crystal & space group & system & theory & harmonic heat capacity at 298 K by a learned potential [J/(mol K)] \\
\hline
K2Ni3Te4 & Fmmm & - & a learned potential, harmonic, at constant volume, on a structure that the potential relaxed and DFT didn't & 215.1 \\
DyTaN2 & P6_3/mmc & - & PET-OMat, harmonic, at constant volume, on a structure that the potential relaxed and DFT didn't & 77.6 \\
CsRbV2F6 & Fm-3m & element: V & a learned potential, harmonic, at constant volume, on a structure that the potential relaxed and DFT didn't & 221 \\
Pb2Si3O8 & I-43m & - & a learned potential, harmonic, at constant volume, on a structure that the potential relaxed and DFT didn't & 222 \\
Sc2Sn & Pnma & - & a learned potential, harmonic, at constant volume, on a structure that the potential relaxed and DFT didn't & 70.8 \\
Li5GaSe4 & I-42m & - & a learned potential, harmonic, at constant volume, on a structure that the potential relaxed and DFT didn't & 220 \\
K2PtTe2 & Immm & element: Te & a learned potential, harmonic, at constant volume, on a structure that the potential relaxed and DFT didn't & 121.5 \\
NaCa4B3O9 & Pm & - & a learned potential, harmonic, at constant volume, on a structure that the potential relaxed and DFT didn't & 289 \\
BaCa2Br6 & Pnma & - & a learned potential, harmonic, at constant volume, on a structure that the potential relaxed and DFT didn't & 217.8 \\
Ba3Hf3GeS10 & P-1 & - & a learned potential, harmonic, at constant volume, on a structure that the potential relaxed and DFT didn't & 394 \\
LiAgBr2 & P-4m2 & - & a learned potential, harmonic, at constant volume, on a structure that the potential relaxed and DFT didn't & 94.0 \\
CuS2 (copper disulphide) & Pnnm & element: Cu & a learned potential, harmonic, at constant volume, on a structure that the potential relaxed and DFT didn't & 67.5 \\
Li4Sr3CaAs4 & P6_3/mmc & - & a learned potential, harmonic, at constant volume, on a structure that the potential relaxed and DFT didn't & 271 \\
Ba2NiMnO6 & R-3m & - & PET-OMat, harmonic, at constant volume, on a structure that the potential relaxed and DFT didn't & 207 \\
NaSn & I41/acd & element: Na & a learned potential, harmonic, at constant volume, on a structure that the potential relaxed and DFT didn't & 48.6 \\
RbPt2Te3 & R-3m & element: Rb & a learned potential, harmonic, at constant volume, on a structure that the potential relaxed and DFT didn't & 144.6 \\